With MACE-MPA-0 (machine-learned potential), we obtain for AgAu3Cd2O8 (silver gold cadmium oxide) in P-1 a unit-cell volume of 186.7 Å³, a number of atoms in the cell of 14 and a volume per atom of 13.34 Å³.
With PET-OMAD-S (machine-learned potential), we obtain for ordered RuGa0.5Al0.5 in P4/mmm a unit-cell volume of 52.98 Å³ and a number of atoms in the cell of 4.